{"compound": "LaSe3Yb", "space_group": "Cmcm", "method": "r2SCAN+rVV10", "E above hull [meV atom⁻¹]": 34, "cohesive energy per atom [eV/atom]": 5.05, "D(E_F) [per eV per atom]": 0.30, "bare Sommerfeld coefficient [mJ/(mol K²)]": 3.50, "ρ_calc [g/cm^3]": 6.81, "formation energy E_f calculated with spin–orbit coupling (SOC) [eV/atom]": -2.150}